DFT results

When Bi$_6$ThCe$_2$Ba$_3$ in C2/m is calculated with r2SCAN+rVV10, the average Bader charge of Ba is 1.28 e, the average Bader charge of Ce is 1.50 e, the average Bader charge of Th is 1.77 e and the average Bader charge of Bi is -1.44 e.